[r²SCAN] O6 Pt1 Sc1 Sr2 in C2/m: states at the Fermi level per eV per atom of its element (Sr 4d) = 0.061, states at the Fermi level per eV per atom of its element (Pt 5d) = 1.36, states at the Fermi level per eV per atom of its element (Sc 3d) = 0.022, states at the Fermi level per eV per atom of its element (O 2p) = 0.37
[r²SCAN] Hf3 Mn1 Pt12 in P4/mmm: states at the Fermi level per eV per atom of its element (Hf 5d) = 0.14, states at the Fermi level per eV per atom of its element (Mn 3d) = 0.19, states at the Fermi level per eV per atom of its element (Pt 5d) = 0.45